Q: What does r2SCAN give for Na₂NbO₁₂PSi₂Zr (Cc)?
A: The volume of the unit cell (Z = 4) is 1031 Å³.

Task: estimate the r2SCAN+D4 result for MoSSe (R3̄m).
Answer: unit cell volume (hexagonal axes) 698.4 Å³, number of atoms in the cell 36 and volume per atom 19.40 Å³

Task: estimate the AM05 result for Mo₂S₃ (P2₁/m).
Answer: unit cell volume (10 atoms) 159.1 Å³ and volume per atom 15.91 Å³

Q: What does GFN1-xTB (tight binding) give for C₅NbSi₄ (P3m1)?
A: The unit cell volume is 117.8 Å³ and the number of formula units Z is 1.